r2SCAN gives RuKRb2O4 in C2, #5 a calculated minimum direct energy gap of 0.86 eV.
r2SCAN with HSE06 band edges gives V(O) in Y2Ba3O6 in I4/mmm, #139 (8g site at (0, 0.5, 0.08)) (remark: further charges may be stable) a ZPL for capture of a valence-band hole (initial charge state +1) of 2.88 eV, a Franck–Condon relaxation energy on hole trapping by the +1 charge state of 0.94 eV, an average phonon energy ⟨ħω⟩ for hole trapping at a defect of charge +1 of 41 meV, a lower bound to the Huang-Rhys S factor for hole capture at a centre in charge state +1 of 22.7, a classical activation energy for non-radiative capture of a hole by the defect with charge +1 of 1.01 eV and a vertical emission energy for radiative hole capture by the +1 state of 1.94 eV.
r2SCAN predicts that alpha-Ta5Si3 in I4/mcm, #140 has a minimum plasma frequency over all directions of 3.91 eV, a plasma frequency maximized over polarization directions of 4.02 eV, an intraband plasma frequency for a-axis polarisation of 3.91 eV, a plasma frequency along the b axis of 3.91 eV, an ω_p,c of 4.02 eV and an rms Fermi velocity of 5.35 10⁵ m/s.
r2SCAN gives Cu4AuGe in Imma a d_NN(Cu–Ge) of 2.46 Å, a minimum Cu–Cu interatomic distance of 2.55 Å and a d_NN(Cu–Au) of 2.65 Å.
r2SCAN predicts that Zr2HfBa3O9 in P-3m1, #164 ([0001]–[11-20] shear strain: +3.38%) has a calculated smallest valence-to-conduction band gap at the same k-point of 3.906 eV.
r2SCAN with HSE06 band edges gives Mg on Sr's site in SrMgP3O2N5 in P21/c (in the growth that favours it most) an energy of defect formation with the Fermi level at the gap centre of 1.08 eV.
r2SCAN+rVV10 predicts that PaRbI6 in C2/m, #12 has a calculated E_g of 1.36 eV.
r2SCAN with spin–orbit coupling predicts that ScSeBr in Pmmn, #59 has a SOC-induced valence-band spin splitting of 0.00 meV, a VB spin-splitting coefficient α of 0.00 eV Å, a spin-splitting energy ΔE (CB) of 0.00 meV and a conduction-band spin-splitting coefficient α of 0.00 eV Å.
r2SCAN+D4 predicts that NbTa3Te8 in P-3m1, #164 has an atomic volume of 27.7 Å^3/atom.
r2SCAN+rVV10 with HSE06 band edges predicts that 1L-PtTeSe/1L-Mo0.25W0.75Te2 (remark: this method failed a lab check: barrier for holes) has a valence band offset of Mo0.25W0.75Te2 with respect to PtTeSe of 0.567 eV.
r2SCAN+U gives wolframite-type MoMnO4 in P2/c, #13 (for T = 600 K) a frequency at 50% cumulative lattice thermal conductivity of 87 cm-1 and a frequency at 90% cumulative lattice thermal conductivity of 336 cm-1.
r2SCAN+rVV10 shifted to the HSE06 gap gives TiRbCsBr6 in P312, #149 a threshold energy for direct absorption of 1 per micrometer of 2.90 eV, a calculated absorption onset relative to the band gap of 0.01 eV, a threshold energy for direct absorption of 10 per micrometer of 2.96 eV, a coefficient of direct absorption for 589 nm light of 0.00 per μm and an ideal PCE at 0.5 μm absorber thickness (direct transitions only) of 5.8 %.
r2SCAN gives Ni2LaAsN in Cmcm, #63 an average on-site IFC (La) of 146 N/m, an average on-site IFC (Ni) of 110 N/m, an average on-site IFC (As) of 169 N/m and an average on-site IFC (N) of 124 N/m.
r2SCAN predicts that the (001) surface of CuAl3P2Se2 in P-4m2 (ending in half a plane of Cu over Se) has a specific surface energy of 0.34 J m-2.
r2SCAN+rVV10 gives C34H26O4 in P-1, #2 an atomic volume of 9.1 Å^3/atom.
r2SCAN predicts that a random substitutional alloy of Zr2.875Rh0.125N4 in Pnma, #62 has an enthalpy of mixing of 16.0 meV atom⁻¹, an Ω (regular solution model) of 0.933 eV per shared site, a net spin magnetic moment per atom of 0.00 Bohr magnetons per atom, a density ρ of 6.38 g/cm^3 and a V/V_Vegard − 1 of -0.2 %.